Simulation summary

r2SCAN gives monoclinic Sb5Te4 (C2/m, no. 12) an average interband ε2 from 800 to 2500 nm of 27.6, a spectrally averaged (700–1350 nm) volume-normalised absorption of a small nanosphere in water of 3.9 μm² per μm³ and a spectrally averaged (400–700 nm) volume-normalised absorption of a small nanosphere in water of 9.5 μm² per μm³.